Calculations on the random-alloy phase of Sr$_2$Mo$_{0.25}$Ru$_{0.75}$O$_4$ (I4/mmm, #139) with r2SCAN+U (remark: One of its two starts of the spins gave no result, and may have been far lower, so its energies are only upper limits) yield a mean nearest neighbour distances (Mo–O) of 1.97 Å and a mean nearest neighbour distances (Ru–O) of 2.00 Å.